Computed values

Calculations on Li4Ca3Si2N6 in P-1 with r2SCAN meta-GGA yield a ρ of 2.88 g/cm3 and a cohesion energy of 4.52 eV/atom.
Calculations on monoclinic rubidium tantalum oxide Rb2Ta4O11 in C2/m with r2SCAN meta-GGA yield a ρ of 6.47 g/cm3 and a cohesion energy of 6.67 eV/atom.
Calculations on AgFe2VO6 in Fdd2 with DFT (PBE) yield a ρ of 3.68 g/cm3, a ΔE vs. competing phases of 7 meV/atom and a cohesion energy of 5.13 eV/atom.
With DFT (PBE), we obtain for ZrSb in Fm-3m a ρ of 7.06 g/cm3, a ΔE vs. competing phases of 167 meV/atom, a cohesion energy of 5.00 eV/atom and an electronic DOS g(EF) of 0.70 per eV per atom.
Calculations on cubic uranium rhenium hydride U2ReH6 in Fm-3m (no spin) with DFT (PBE) yield a ρ of 12.58 g/cm3, a cohesion energy of 3.77 eV/atom and an electronic DOS g(EF) of 1.94 per eV per atom.
With r2SCAN+rVV10, we obtain for rhombohedral Be2Sc3Si2As in R-3m a ρ of 3.64 g/cm3, a ΔE vs. competing phases of 7 meV/atom, a cohesion energy of 5.02 eV/atom and an electronic DOS g(EF) of 0.34 per eV per atom.
With r2SCAN meta-GGA, we obtain for rhombohedral vanadium chromium aluminum carbide V3Cr2Al2C3 in R-3m a ρ of 5.11 g/cm3, a ΔE vs. competing phases of 49 meV/atom, a cohesion energy of 5.51 eV/atom and an electronic DOS g(EF) of 0.57 per eV per atom.
With r2SCAN meta-GGA, we obtain for face-centered cubic Ba a ρ of 3.40 g/cm3, a ΔE vs. competing phases of 34 meV/atom and a cohesion energy of 2.00 eV/atom. Experiment gives Ba (Im-3m) a density of 3.594 g/cm³ (at STP) and a cohesive energy of 42.5 kcal/mol (heat of atomisation).
With r2SCAN+rVV10, we obtain for monoclinic iridium tin arsenide IrSn3As3 in Cm a ρ of 7.86 g/cm3, a ΔE vs. competing phases of 58 meV/atom and a cohesion energy of 4.10 eV/atom.
With r2SCAN meta-GGA, we obtain for rhombohedral LaCo intermetallic in R-3m a ρ of 6.38 g/cm3, a cohesion energy of 4.35 eV/atom and an electronic DOS g(EF) of 0.698 per eV per atom.
With r2SCAN+U+rVV10, we obtain for groutite (MnO2H) a ρ of 4.19 g/cm3 and a ΔE vs. competing phases of 6 meV/atom. When it is measured, the density is 4.2 g/cm³ (groutite, given as specific gravity).
With DFT (PBE), we obtain for orthorhombic lutetium nickel germanide LuNiGe2 in Immm a ρ of 9.09 g/cm3, a ΔE vs. competing phases of -29 meV/atom, a cohesion energy of 4.73 eV/atom and an electronic DOS g(EF) of 0.37 per eV per atom.